Calculations on Zr3Ti2Ir3 (P63/mcm) with DFT (r2SCAN) yield a mean local plus induced spin moment per Ti atom of 0.32 μB. With DFT-PBEsol, we obtain for Ir4SnP11 (Pmm2) (close pair) a calculated electronic gap between occupied and empty levels of 0.000 eV.